Calculated properties

amorphous La40O60, selenium incorporated on the oxygen site (SeO)
functional: HSE06
remark: this method failed its lab check; a learned potential made the glass; the carrier often lies away from the defect
standard deviation of the (0/-1) charge transition level above the VBM across sites: 0.01 eV